Within DFT-r2SCAN, rhombohedral BaMg4Ag2 [R-3m, no. 166] is found to have a plasma frequency ωp of 4.89 eV, a Fermi velocity vF (rms) of 6.83 ×10⁵ m/s, a λ × ρ0 of 15.8 ×10⁻¹⁶ Ω m², a minimum unscreened plasma frequency of 2.71 eV, a ħω_p (max) of 5.68 eV and an electrical resistivity times electron mean free path (ρ·λ) for transport along the best axis of 12.0 ×10⁻¹⁶ Ω m².
Within DFT-r2SCAN, orthorhombic Mg2VGa3 [Cmcm, no. 63] is found to have a plasma frequency ωp of 3.18 eV, a Fermi velocity vF (rms) of 4.21 ×10⁵ m/s, a λ × ρ0 of 22.6 ×10⁻¹⁶ Ω m², a minimum unscreened plasma frequency of 2.02 eV, a ħω_p (max) of 4.39 eV and an electrical resistivity times electron mean free path (ρ·λ) for transport along the best axis of 13.2 ×10⁻¹⁶ Ω m².
Within DFT-r2SCAN, Ba2NiCoN2 [Pmmm] is found to have a plasma frequency ωp of 2.77 eV, a Fermi velocity vF (rms) of 4.60 ×10⁵ m/s, a λ × ρ0 of 30.0 ×10⁻¹⁶ Ω m², a minimum unscreened plasma frequency of 1.32 eV, a ħω_p (max) of 4.41 eV and an electrical resistivity times electron mean free path (ρ·λ) for transport along the best axis of 11.9 ×10⁻¹⁶ Ω m².
Within DFT-r2SCAN, orthorhombic Ca3Au3In [Pnma, no. 62] is found to have a plasma frequency ωp of 3.11 eV, a Fermi velocity vF (rms) of 4.55 ×10⁵ m/s, a λ × ρ0 of 24.9 ×10⁻¹⁶ Ω m², a minimum unscreened plasma frequency of 2.08 eV, a ħω_p (max) of 4.22 eV and an electrical resistivity times electron mean free path (ρ·λ) for transport along the best axis of 14.0 ×10⁻¹⁶ Ω m².
orthorhombic Sr2Pd5Cu5 [Pmmm, no. 47] was studied in DFT-r2SCAN, where its plasma frequency ωp equals 4.01 eV, its Fermi velocity vF (rms) equals 6.64 ×10⁵ m/s, its λ × ρ0 equals 21.1 ×10⁻¹⁶ Ω m², its minimum unscreened plasma frequency equals 3.40 eV, its ħω_p (max) equals 4.93 eV and its electrical resistivity times electron mean free path (ρ·λ) for transport along the best axis equals 15.4 ×10⁻¹⁶ Ω m².
orthorhombic Y2Al3Ge [Pmm2, no. 25] was studied in DFT-r2SCAN, where its plasma frequency ωp equals 3.64 eV, its Fermi velocity vF (rms) equals 5.54 ×10⁵ m/s, its λ × ρ0 equals 22.0 ×10⁻¹⁶ Ω m², its minimum unscreened plasma frequency equals 3.01 eV, its ħω_p (max) equals 3.99 eV and its electrical resistivity times electron mean free path (ρ·λ) for transport along the best axis equals 18.9 ×10⁻¹⁶ Ω m².
monoclinic Y3PtTe [P2_1/m, no. 11] was studied in r²SCAN+rVV10, where its plasma frequency ωp equals 1.74 eV, its Fermi velocity vF (rms) equals 2.22 ×10⁵ m/s, its λ × ρ0 equals 39.4 ×10⁻¹⁶ Ω m², its minimum unscreened plasma frequency equals 1.38 eV, its ħω_p (max) equals 1.92 eV and its electrical resistivity times electron mean free path (ρ·λ) for transport along the best axis equals 32.4 ×10⁻¹⁶ Ω m².
hexagonal LaPd2Au3 [P6/mmm, no. 191] was studied in DFT-r2SCAN, where its plasma frequency ωp equals 3.41 eV, its Fermi velocity vF (rms) equals 6.23 ×10⁵ m/s, its λ × ρ0 equals 28.3 ×10⁻¹⁶ Ω m², its minimum unscreened plasma frequency equals 3.31 eV, its ħω_p (max) equals 3.61 eV and its electrical resistivity times electron mean free path (ρ·λ) for transport along the best axis equals 25.6 ×10⁻¹⁶ Ω m².
Mn2Pd8Pt [C2/m] was studied in DFT-r2SCAN, where its plasma frequency ωp equals 3.66 eV, its Fermi velocity vF (rms) equals 2.76 ×10⁵ m/s, its λ × ρ0 equals 12.4 ×10⁻¹⁶ Ω m², its minimum unscreened plasma frequency equals 3.15 eV, its ħω_p (max) equals 3.99 eV and its electrical resistivity times electron mean free path (ρ·λ) for transport along the best axis equals 10.0 ×10⁻¹⁶ Ω m².
Within r²SCAN+rVV10, monoclinic Sr3Sn2Bi4 [C2/c, no. 15] is found to have a plasma frequency ωp of 1.14 eV, a Fermi velocity vF (rms) of 4.04 ×10⁵ m/s, a λ × ρ0 of 166 ×10⁻¹⁶ Ω m², a minimum unscreened plasma frequency of 0.53 eV, a ħω_p (max) of 1.74 eV and an electrical resistivity times electron mean free path (ρ·λ) for transport along the best axis of 75.6 ×10⁻¹⁶ Ω m².
Within DFT-r2SCAN, tetragonal TaVRu2 [P4/mmm, no. 123] is found to have a plasma frequency ωp of 5.60 eV, a Fermi velocity vF (rms) of 4.49 ×10⁵ m/s, a λ × ρ0 of 8.03 ×10⁻¹⁶ Ω m², a minimum unscreened plasma frequency of 4.67 eV, a ħω_p (max) of 6.01 eV and an electrical resistivity times electron mean free path (ρ·λ) for transport along the best axis of 7.10 ×10⁻¹⁶ Ω m².
Within DFT-r2SCAN, Cr4InGeN2 [P-6m2] is found to have a plasma frequency ωp of 2.58 eV, a Fermi velocity vF (rms) of 2.81 ×10⁵ m/s, a λ × ρ0 of 25.2 ×10⁻¹⁶ Ω m², a minimum unscreened plasma frequency of 0.91 eV, a ħω_p (max) of 3.09 eV and an electrical resistivity times electron mean free path (ρ·λ) for transport along the best axis of 18.0 ×10⁻¹⁶ Ω m².
Within DFT-r2SCAN, tetragonal Mn2FeAl3 [P4/mmm, no. 123] is found to have a plasma frequency ωp of 3.81 eV, a Fermi velocity vF (rms) of 3.94 ×10⁵ m/s, a λ × ρ0 of 14.4 ×10⁻¹⁶ Ω m², a minimum unscreened plasma frequency of 3.81 eV, a ħω_p (max) of 3.81 eV and an electrical resistivity times electron mean free path (ρ·λ) for transport along the best axis of 14.3 ×10⁻¹⁶ Ω m².
tetragonal Ti4NbPd3 [P4/mmm, no. 123] was studied in DFT-r2SCAN, where its plasma frequency ωp equals 2.98 eV, its Fermi velocity vF (rms) equals 2.57 ×10⁵ m/s, its λ × ρ0 equals 15.5 ×10⁻¹⁶ Ω m², its minimum unscreened plasma frequency equals 2.18 eV, its ħω_p (max) equals 3.31 eV and its electrical resistivity times electron mean free path (ρ·λ) for transport along the best axis equals 12.7 ×10⁻¹⁶ Ω m².
Within DFT-r2SCAN, trigonal Eu6CrSi2S14 [P3, no. 143] is found to have a plasma frequency ωp of 0.37 eV, a Fermi velocity vF (rms) of 0.35 ×10⁵ m/s, a λ × ρ0 of 143 ×10⁻¹⁶ Ω m², a minimum unscreened plasma frequency of 0.36 eV, a ħω_p (max) of 0.38 eV and an electrical resistivity times electron mean free path (ρ·λ) for transport along the best axis of 137 ×10⁻¹⁶ Ω m².
orthorhombic SrMg5Pd2 [Immm, no. 71] was studied in DFT-r2SCAN, where its plasma frequency ωp equals 5.43 eV, its Fermi velocity vF (rms) equals 7.05 ×10⁵ m/s, its λ × ρ0 equals 12.9 ×10⁻¹⁶ Ω m², its minimum unscreened plasma frequency equals 5.03 eV, its ħω_p (max) equals 5.70 eV and its electrical resistivity times electron mean free path (ρ·λ) for transport along the best axis equals 11.7 ×10⁻¹⁶ Ω m².